First-principles data

* rhombohedral CsCu4P3 [R-3m]: SCAN+rVV10 unit cell volume (hexagonal axes, 24 atoms) 435.1 Å³
* trigonal Mo4SeTe7 [P3m1]: LDA conventional cell volume (12 atoms) 289.2 Å³, volume per atom 24.10 Å³